According to r2SCAN meta-GGA, Be2Ga2V6O20·H2O [P1] has a cell volume V (Z = 1) of 566.6 Å³.
At the r²SCAN+rVV10 level, EuIn₂₃As₈Se₂₃Br [Cm] shows a cell volume V of 3301 Å³, a number of atoms in the cell of 112 and a volume per atom of 29.47 Å³.
At the r2SCAN meta-GGA level, LiMg₂NTe [P4/mmm] shows a cell volume V of 79.26 Å³, a number of atoms in the cell of 5 and a volume per atom of 15.85 Å³.
According to r²SCAN+U, NaMnF₄ [C2/c] has a cell volume V (24 atoms) of 294.2 Å³.
According to SevenNet-0 (machine-learned potential), YFe₃GaBi [P6̄m2] has a cell volume V of 106.7 Å³ and a number of atoms in the cell of 6.
According to r2SCAN meta-GGA, BaYNi₄P₄ [P4/mmm] has a cell volume V (Z = 1) of 161.2 Å³.
According to r²SCAN+rVV10, BaSrNBr [R-3m] has a cell volume V (hexagonal axes) of 632.2 Å³ and a number of formula units Z of 6.
At the r2SCAN meta-GGA level, BaC₂N₂S₂ [C2/c] shows a cell volume V (28 atoms) of 611.2 Å³.
According to r²SCAN+D3(BJ), Zr₄InC₂S [P6̄m2] has a cell volume V of 133.9 Å³ and a number of atoms in the cell of 8.
At the r2SCAN meta-GGA level, Pt₃Ga₅ [I4/m] shows a cell volume V (Z = 4) of 533.1 Å³ and a volume per atom of 16.66 Å³.
At the r²SCAN+U level, Ho₂Cr₂O₇ [P1] shows a cell volume V of 251.2 Å³ and a number of atoms in the cell of 22.
According to DFT (PBEsol), Ga₄N₂PAs [I4̄] has a cell volume V (Z = 2) of 250.3 Å³.